Simulation summary

We ran r2SCAN with HSE06 band edges on the point defect Ni_{Zn} in ordered Cd0.5Zn0.5S [P-4m2] and found that its trap level E_t − E_v (+/0) is 0.42 eV, its trap depth E_c − E_t (+/0) is 2.12 eV, its trap level E_t − E_v (0/-) is 2.24 eV and its trap depth E_c − E_t (0/-) is 0.30 eV.

We ran HSE on the point defect Va_{La} in LaGaOS2 [Pbcm] and found that its trap level E_t − E_v (-/3-) is 1.18 eV and its trap depth E_c − E_t (-/3-) is 1.86 eV.